At the r2SCAN level, BaNi2P4 [Fddd] shows a quadrupole coupling size (Ni) of 7.23 MHz, a highest NQR line (Ni) of 3.64 MHz, a field gradient Vzz (P) of -7.76 ×10²¹ V/m² and a field gradient's asymmetry (P) of 0.96.